* monoclinic Ca₂O₈Sn₃ (C2/m, monoclinic): r2SCAN meta-GGA cell volume V 360.4 Å³, number of atoms in the cell 26
* Mg2NiNb2O8 (C2/c): r²SCAN+U cell volume V 568.4 Å³, number of formula units Z 4
* hexagonal CdLi₂Sn (P6̄m2, hexagonal): DFT (PBEsol) cell volume V 81.90 Å³, number of atoms in the cell 4
* tetragonal AlIn₂N₄Y (I4̄m2, tetragonal): DFT (PBEsol) cell volume V 194.3 Å³, number of formula units Z 2, volume per atom 12.14 Å³
* tetragonal H₄K₂Mg (I4/mmm, tetragonal): optB88-vdW cell volume V (Z = 2) 217.2 Å³, volume per atom 15.52 Å³
* rhombohedral InLaTe₂ (R3m, rhombohedral): PET-MAD-S 1.6 (machine-learned potential) cell volume V (hexagonal axes, 12 atoms) 460.3 Å³
* CsCl-type LiAg (Pm-3m): DFT (PBEsol) cell volume V 30.10 Å³, number of formula units Z 1
* SrCdIn (Imm2): DFT (PBEsol) cell volume V (12 atoms) 337.0 Å³
* monoclinic O₂SrTa (C2/m, monoclinic): r2SCAN meta-GGA cell volume V 106.9 Å³, number of formula units Z 2
* rhombohedral ordered In₀.₄Ga₀.₆Sb (R3m, rhombohedral): MACE-MPA-0 (machine-learned potential) cell volume V (hexagonal axes, 30 atoms) 969.2 Å³
* tetragonal AsCaNi (I4₁md, tetragonal): r2SCAN meta-GGA cell volume V (12 atoms) 227.9 Å³
* CuAl2-type iron digermanide: DFT-LDA cell volume V (Z = 4) 160.3 Å³, volume per atom 13.36 Å³